Simulation summary

* Nb2TaC3 (niobium tantalum carbide) (P-3m1): PET-OMAD-S (machine-learned potential) softest optical mode frequency at q = 0 (negative if unstable) 98.04 cm-1
* WHfSi (tungsten hafnium silicide) (I4mm): MACE-MPA-0 (machine-learned potential) softest optical mode frequency at q = 0 (negative if unstable) 81.74 cm-1
* NaGe3 (sodium germanide) (Pm-3m): PBEsol softest optical mode frequency at q = 0 (negative if unstable) -63.87 cm-1
* 2H-SnS2 (P-3m1), at 3 GPa: PBE+D3(BJ) softest optical mode frequency at q = 0 (negative if unstable) 211.7 cm-1
* AgCuAl (P3m1): PBEsol softest optical mode frequency at q = 0 (negative if unstable) 83.14 cm-1, e-ph resistivity at 300 K (I ∥ ab) 7.082 uOhm cm, ρ_c (phonon-limited, 300 K) 5.952 uOhm cm, λ 0.334, 300 K electron mean free path 14.59 nm
* ZnCdTe2 (zinc cadmium telluride) (P-4m2), +3.6% (001) biaxial strain, out-of-plane dimension fixed: bond-order (force field) softest optical mode frequency at q = 0 (negative if unstable) 87.16 cm-1
* cubic CsK2Sb: PBEsol softest optical mode frequency at q = 0 (negative if unstable) 50.16 cm-1
* CdZnSe2 (P-4m2): PBEsol softest optical mode frequency at q = 0 (negative if unstable) 52.52 cm-1, isotropic average of the lattice thermal conductivity tensor at 300 K 7.240 W/(m·K), lattice thermal conductivity perpendicular to the c axis at 300 K 7.379 W/(m·K), lattice thermal conductivity in the c direction at 300 K 6.962 W/(m·K), mean phonon thermal conductivity κ_ph at 300 K, excluding phonon-isotope scattering 7.413 W/(m·K)